Simulation summary

compound & space group & method & result \\
\hline
V$_{3}$S$_{2}$ & I4/mmm & r2SCAN+rVV10 & EFG tensor eigenvalue V$_{zz}$ for S 1.20 ×10²¹ V/m²; (V$_{xx}$ − V$_{yy}$)/V$_{zz}$ at the S site 0.00; magnitude of C$_{Q}$(S) 2.01 MHz; highest S NQR frequency 1.01 MHz \\
Cs$_{2}$MgTiS$_{4}$ & Fddd & r2SCAN+rVV10 & EFG tensor eigenvalue V$_{zz}$ for Cs 7.14 ×10²¹ V/m²; (V$_{xx}$ − V$_{yy}$)/V$_{zz}$ at the Cs site 0.64; magnitude of C$_{Q}$(Cs) 0.592 MHz; highest Cs NQR frequency 0.121 MHz; EFG tensor eigenvalue V$_{zz}$ for Mg -1.37 ×10²¹ V/m²; (V$_{xx}$ − V$_{yy}$)/V$_{zz}$ at the Mg site 0.26 \\
K$_{5}$Na$_{3}$Br$_{8}$ & R-3m & r2SCAN+rVV10 & EFG tensor eigenvalue V$_{zz}$ for Na 0.145 ×10²¹ V/m²; (V$_{xx}$ − V$_{yy}$)/V$_{zz}$ at the Na site 0.88; magnitude of C$_{Q}$(Na) 0.364 MHz; highest Na NQR frequency 0.204 MHz \\
K2BiSbS4 & P2/m & r2SCAN+rVV10 & EFG tensor eigenvalue V$_{zz}$ for Bi 2.93 ×10²¹ V/m²; (V$_{xx}$ − V$_{yy}$)/V$_{zz}$ at the Bi site 0.11; magnitude of C$_{Q}$(Bi) 29.9 MHz; highest Bi NQR frequency 4.97 MHz; EFG tensor eigenvalue V$_{zz}$ for Sb 1.19 ×10²¹ V/m²; (V$_{xx}$ − V$_{yy}$)/V$_{zz}$ at the Sb site 0.25 \\
La$_{8}$SiAs$_{3}$Te$_{4}$ & R-3m & r2SCAN+rVV10 & EFG tensor eigenvalue V$_{zz}$ for Si 0.38 ×10²¹ V/m²; (V$_{xx}$ − V$_{yy}$)/V$_{zz}$ at the Si site 0.00; EFG tensor eigenvalue V$_{zz}$ for As 1.08 ×10²¹ V/m²; (V$_{xx}$ − V$_{yy}$)/V$_{zz}$ at the As site 0.70; magnitude of C$_{Q}$(As) 8.09 MHz; highest As NQR frequency 4.36 MHz \\
Zn$_{2}$PaI$_{8}$ & C2/m & r2SCAN+rVV10 & EFG tensor eigenvalue V$_{zz}$ for Zn 0.45 ×10²¹ V/m²; (V$_{xx}$ − V$_{yy}$)/V$_{zz}$ at the Zn site 0.73; magnitude of C$_{Q}$(Zn) 1.33 MHz; highest Zn NQR frequency 0.369 MHz \\
K$_{2}$WF$_{7}$ & C2/c & r2SCAN+U & EFG tensor eigenvalue V$_{zz}$ for K 1.99 ×10²¹ V/m²; (V$_{xx}$ − V$_{yy}$)/V$_{zz}$ at the K site 0.17; magnitude of C$_{Q}$(K) 2.90 MHz; highest K NQR frequency 1.46 MHz; EFG tensor eigenvalue V$_{zz}$ for W 28.0 ×10²¹ V/m²; (V$_{xx}$ − V$_{yy}$)/V$_{zz}$ at the W site 0.12 \\
CoNiPd4 & Cmmm & r²SCAN & EFG tensor eigenvalue V$_{zz}$ for Co -3.61 ×10²¹ V/m²; (V$_{xx}$ − V$_{yy}$)/V$_{zz}$ at the Co site 0.10; magnitude of C$_{Q}$(Co) 36.7 MHz; highest Co NQR frequency 7.85 MHz; EFG tensor eigenvalue V$_{zz}$ for Ni 3.55 ×10²¹ V/m²; (V$_{xx}$ − V$_{yy}$)/V$_{zz}$ at the Ni site 0.81 \\
KMgNpCl$_{6}$ & P-31c & r2SCAN+U & EFG tensor eigenvalue V$_{zz}$ for K -0.29 ×10²¹ V/m²; (V$_{xx}$ − V$_{yy}$)/V$_{zz}$ at the K site 0.00; magnitude of C$_{Q}$(K) 0.417 MHz; highest K NQR frequency 0.208 MHz; EFG tensor eigenvalue V$_{zz}$ for Mg -0.029 ×10²¹ V/m²; (V$_{xx}$ − V$_{yy}$)/V$_{zz}$ at the Mg site 0.00 \\
Rb4NaHg3F12 & Im-3m & r²SCAN & EFG tensor eigenvalue V$_{zz}$ for Rb -1.34 ×10²¹ V/m²; (V$_{xx}$ − V$_{yy}$)/V$_{zz}$ at the Rb site 0.00; magnitude of C$_{Q}$(Rb) 4.33 MHz; highest Rb NQR frequency 2.17 MHz; EFG tensor eigenvalue V$_{zz}$ for Na 0.00 ×10²¹ V/m² \\
CaAu$_{3}$Zn$_{2}$ & Cmcm & r²SCAN & EFG tensor eigenvalue V$_{zz}$ for Ca 1.88 ×10²¹ V/m²; (V$_{xx}$ − V$_{yy}$)/V$_{zz}$ at the Ca site 0.16; magnitude of C$_{Q}$(Ca) 1.85 MHz; highest Ca NQR frequency 0.396 MHz; EFG tensor eigenvalue V$_{zz}$ for Zn -3.50 ×10²¹ V/m²; (V$_{xx}$ − V$_{yy}$)/V$_{zz}$ at the Zn site 0.02 \\
YPdCuZn & R3m & r²SCAN & EFG tensor eigenvalue V$_{zz}$ for Y -5.34 ×10²¹ V/m²; (V$_{xx}$ − V$_{yy}$)/V$_{zz}$ at the Y site 0.00; EFG tensor eigenvalue V$_{zz}$ for Pd 8.65 ×10²¹ V/m²; (V$_{xx}$ − V$_{yy}$)/V$_{zz}$ at the Pd site 0.00; magnitude of C$_{Q}$(Pd) 138 MHz; highest Pd NQR frequency 41.4 MHz \\
Hf4CuAu & P4/mmm & r²SCAN & EFG tensor eigenvalue V$_{zz}$ for Cu -4.97 ×10²¹ V/m²; (V$_{xx}$ − V$_{yy}$)/V$_{zz}$ at the Cu site 0.00; magnitude of C$_{Q}$(Cu) 26.4 MHz; highest Cu NQR frequency 13.2 MHz \\
Rh$_{2}$SnAs & P2$_{1}$/m & r²SCAN & EFG tensor eigenvalue V$_{zz}$ for Sn -7.45 ×10²¹ V/m²; (V$_{xx}$ − V$_{yy}$)/V$_{zz}$ at the Sn site 0.54; EFG tensor eigenvalue V$_{zz}$ for As 8.49 ×10²¹ V/m²; (V$_{xx}$ − V$_{yy}$)/V$_{zz}$ at the As site 0.74; magnitude of C$_{Q}$(As) 63.8 MHz; highest As NQR frequency 34.7 MHz \\
Na2Li2NiF6 & P-31m & r2SCAN+U & EFG tensor eigenvalue V$_{zz}$ for F 5.05 ×10²¹ V/m²; (V$_{xx}$ − V$_{yy}$)/V$_{zz}$ at the F site 0.18 \\
In$_{6}$ReO$_{12}$ & R-3 & r²SCAN & EFG tensor eigenvalue V$_{zz}$ for In -15.4 ×10²¹ V/m²; (V$_{xx}$ − V$_{yy}$)/V$_{zz}$ at the In site 0.55; magnitude of C$_{Q}$(In) 288 MHz; highest In NQR frequency 46.8 MHz; EFG tensor eigenvalue V$_{zz}$ for Re -23.5 ×10²¹ V/m²; (V$_{xx}$ − V$_{yy}$)/V$_{zz}$ at the Re site 0.00 \\